Computed values

Task: estimate the r2SCAN result for tetragonal UMn2Si2 [I4/mmm, tetragonal].
Answer: total spin moment per formula unit 0.00 μB

Task: estimate the r2SCAN+rVV10 result for Sc2MgO [R-3m].
Answer: net magnetic moment 0.00 μB per formula unit

Q: What does r2SCAN+rVV10 give for rhombohedral Y3N2 [R-3m, rhombohedral] (remark: the magnetic order is undecided)?
A: The total magnetic moment per formula unit is 0.17 μB.

Q: What does PBEsol+SOC give for NpCuNO [P4/nmm] (remark: another spin order may be lower)?
A: The magnetic moment is 2.65 μB per formula unit.

Q: What does r2SCAN give for triclinic BaGa2SiSe6 [P1, triclinic]?
A: The magnetic moment is 0.00 μB/formula unit.

Task: estimate the LDA result for cubic MnAl (manganese aluminum) [Pm-3m, cubic] (remark: another spin order may be lower).
Answer: total spin moment 1.78 μB/formula unit

Task: estimate the r2SCAN result for rhombohedral CsHf2(AsO4)3 [R-3c, rhombohedral].
Answer: total magnetic moment 0.00 μB/formula unit

Q: What does r2SCAN give for orthorhombic TiFe6Al6 [Immm, orthorhombic]?
A: The magnetic moment is 11.87 μB/formula unit.